crystal	symmetry	method	minimum direct band gap (QSGW) [eV]
Mg1 O6 Pb2 Te1	R3, #146	QSGW	5.94